| compound | space group | method | result |
|---|---|---|---|
| EuPdCuP2 | I-4m2 | r²SCAN | imaginary part of the interband dielectric function at 0.5 eV 18; imaginary part of the interband dielectric function at 0.75 eV 34; imaginary part of the interband dielectric function at 1 eV 21; imaginary part of the interband dielectric function at 1.25 eV 15; imaginary part of the interband dielectric function at 1.5 eV 17; imaginary part of the interband dielectric function at 2 eV 14 |
| B6CdHfO18Sr6 | R-3 | harmonic phonons in HSE06 (as a correction to r²SCAN's) | average phonon frequency (HSE06) 463 cm⁻¹; E_ZPE from HSE06 phonons 86.2 meV atom⁻¹; phonon ω_min over cell-doubling q (HSE06, < 0 if imaginary) 53 cm⁻¹; HSE06 maximum phonon frequency ω_max 1395 cm⁻¹; HSE06 rms displacement of Sr along one axis at 0 K 0.0428 Å; average Sr force constant calculated with the HSE06 hybrid functional 105.4 N/m |